Simulation summary

* glassy Hf0.91Al0.09O1.35N0.403: r²SCAN+rVV10 (remark: a learned potential made the glass) density 9.273 g/cm³, Young's modulus 146 GPa, mean coordination of the cations 5.97, mean bond length 2.100 Å, formation energy -3.18 eV/atom
* Bi3Se2S2 in C2/m: r²SCAN+rVV10 density 6.86 g/cm³, energy above competing phases 133 meV/atom, cohesive energy 3.01 eV/atom, states at Fermi level 0.38 per eV per atom
* Ni2SSe in Pmma: r²SCAN+rVV10 density 6.37 g/cm³, energy above competing phases 8 meV/atom, cohesive energy 4.32 eV/atom
* Co3CsO6 in Cmcm: r2SCAN density 4.71 g/cm³, energy above competing phases -16 meV/atom, cohesive energy 4.57 eV/atom
* Lu5Sn3O in I4/mcm: r²SCAN+rVV10 density 9.81 g/cm³, cohesive energy 5.38 eV/atom, states at Fermi level 0.394 per eV per atom
* Ca3Al2N4 in P212121: r2SCAN density 3.12 g/cm³, energy above competing phases -14 meV/atom, cohesive energy 4.96 eV/atom [measured: Ca3Al2N4 (monoclinic, first polymorph): density = 3.097 g/cm³ (single crystal, calculated from X-ray cell)]
* CrPt8W3 in Cmmm: r2SCAN density 19.91 g/cm³, energy above competing phases 29 meV/atom, cohesive energy 6.40 eV/atom, states at Fermi level 0.52 per eV per atom
* Fe23O32 in P-4m2: r²SCAN+U density 4.92 g/cm³
* CrCu4Se5 in R-3m: r²SCAN+rVV10 density 6.04 g/cm³, energy above competing phases 35 meV/atom, cohesive energy 3.71 eV/atom, states at Fermi level 0.42 per eV per atom
* Bi3In4O12Sb in Pm: r2SCAN density 8.498 g/cm³, mean distance to the nearest neighbour 2.142 Å, lattice constant a 5.561 Å, lattice constant b 8.101 Å, lattice constant c 6.073 Å, β of the conventional cell 90.73 °
* AlB8Hf3 in P6/mmm: r2SCAN density 9.40 g/cm³, energy above competing phases 60 meV/atom, cohesive energy 6.78 eV/atom
* GeSiZr2 in Pmn21: r2SCAN density 6.454 g/cm³, mean distance to the nearest neighbour 2.647 Å, lattice constant a 3.847 Å, lattice constant b 7.064 Å, lattice constant c 5.362 Å, mean distance from Si to its 9 nearest neighbours 2.752 Å
* glassy Ge23As28Se32S17: r²SCAN+rVV10 (remark: a learned potential made the glass) density 4.014 g/cm³, Young's modulus 20.671 GPa, mean coordination 2.723, mean bond length 2.386 Å, formation energy -0.116 eV/atom
* O4SbY in I41/amd: r2SCAN density 5.184 g/cm³, mean distance to the nearest neighbour 1.941 Å, lattice constant a 7.224 Å, lattice constant c 6.742 Å, mean distance from the Sb site to its 4 nearest neighbours 1.872 Å
* Mo2RhTe4 in P-1: r²SCAN+rVV10 density 7.62 g/cm³, energy above competing phases 9 meV/atom, cohesive energy 4.32 eV/atom, states at Fermi level 0.35 per eV per atom
* wurtzite MgTe in P63mc: r2SCAN density 3.73 g/cm³, energy above competing phases -526 meV/atom, cohesive energy 3.05 eV/atom [measured: density = 3.85 g/cm³ (wurtzite); MgTe (phase not stated): cohesive energy = 132 kcal/mol, or 2.86 eV per atom (four-coordinate structure)]
* Co3Ge5Sc2 in Cmc21: PBEsol density 7.22 g/cm³, energy above competing phases 13 meV/atom, states at Fermi level 0.47 per eV per atom
* BiNbSn2 in C2/m: r²SCAN+rVV10 density 8.79 g/cm³, energy above competing phases 67 meV/atom, cohesive energy 4.11 eV/atom, states at Fermi level 0.50 per eV per atom
* glassy Si0.62Mg0.17Y0.11Al0.1O0.593N0.755: r²SCAN+rVV10 (remark: a learned potential made the glass) density 3.21 g/cm³
* β-O2Te: r2SCAN density 5.55 g/cm³, cohesive energy 3.71 eV/atom [measured: density = 5.91 g/cm³ (tellurite); O2Te (P41212): cohesive energy = 3.57 eV per atom (heats of formation)]
* AsSe2 in P21: r2SCAN density 4.69 g/cm³, energy above competing phases 26 meV/atom, cohesive energy 2.73 eV/atom
* N3TaTi in C2/m: r2SCAN density 7.33 g/cm³, energy above competing phases 90 meV/atom, cohesive energy 6.79 eV/atom
* Pt2Ta in I4/mmm: r2SCAN density 19.57 g/cm³, cohesive energy 7.25 eV/atom, states at Fermi level 0.379 per eV per atom
* CuSe in P4/nmm, nonmagnetic calculation: r²SCAN+rVV10 density 6.28 g/cm³, cohesive energy 3.54 eV/atom, states at Fermi level 0.677 per eV per atom [measured: CuSe (P63/mmc): cohesive energy = 603 kJ/mol (heats of formation); CuSe (klockmannite, P63/mmc): density = 6.12 g/cm³ (from lattice constants, X-ray)]
* BaDy2CoO5 in Immm: r²SCAN+U density 8.05 g/cm³, energy above competing phases 12 meV/atom
* Sb3Zr5 in P63/mcm: r2SCAN density 7.55 g/cm³, energy above competing phases 21 meV/atom, cohesive energy 5.28 eV/atom, states at Fermi level 0.69 per eV per atom
* Ca3Rh2Sn7 in Cmmm: r2SCAN density 6.37 g/cm³
* ScNi4P2 in P42/mnm: r2SCAN density 6.76 g/cm³, energy above competing phases -34 meV/atom, cohesive energy 5.05 eV/atom, states at Fermi level 0.67 per eV per atom
* C2H6Se2 in Fdd2: r²SCAN+D4 density 2.49 g/cm³, energy above competing phases 94 meV/atom
* NaLiCu2Si4O12 in C2/m: r²SCAN+U density 3.38 g/cm³, energy above competing phases 60 meV/atom
* RaSr23Zr4O32 in Cmmm: r2SCAN density 4.89 g/cm³, energy above competing phases 37 meV/atom, cohesive energy 5.75 eV/atom
* amorphous Nb62Ti20Si7Te11 oxide: r²SCAN+rVV10 (remark: a learned potential made the glass) density 4.30 g/cm³